First-principles data

| Crystal | Space group | Theory | Volume of the unit cell (20 atoms) [Å³] | Volume per atom [Å³] |
|---|---|---|---|---|
| monoclinic AgNbO3 | P21/c, monoclinic | r²SCAN | 249.6 | 12.48 |